{"compound": "orthorhombic O6 Os2 Pb1", "space_group": "Pnma, No. 62", "method": "r²SCAN linear response", "magnon velocity from linear response [km s⁻¹]": 102.0}